Simulation summary

formula  space group  functional  result
AlCu  P4/mmm  GGA-PBEsol  unit cell volume 25.96 Å³; number of atoms in the cell 2
NiMoB  P4/nbm  PET-OMat-S (machine-learned potential)  unit cell volume (Z = 8) 253.7 Å³
ordered Ga0.2Al0.8N  P6_3mc  r2SCAN+rVV10  unit cell volume 211.2 Å³; number of atoms in the cell 20
Y3PdO  Pnma  r²SCAN  unit cell volume (Z = 4) 414.6 Å³
AlNbO4  C2/c  GGA-PBEsol  unit cell volume 229.5 Å³; number of atoms in the cell 24
Ba3Cd3SbAs2H3  R3  GGA-PBEsol  unit cell volume (hexagonal axes, 36 atoms) 828.8 Å³; volume per atom 23.02 Å³
Ta2Se5  Pmmn  r2SCAN+D3(BJ)  unit cell volume (Z = 2) 446.6 Å³
Mg3HgTe4  P-43m  HSEsol  unit cell volume (8 atoms) 266.2 Å³; volume per atom 33.28 Å³